- orthorhombic Ni₂Sb₃O₇ [Cmc2₁]: PBE+U conventional cell volume 643.7 Å³, number of atoms in the cell 48, volume per atom 13.41 Å³